crystal	space group	method	unit-cell volume [Å³]	number of atoms in the cell
CdMgGa₄O₈	F4̄3m, #216	SevenNet-0 (machine-learned potential)	638.3	56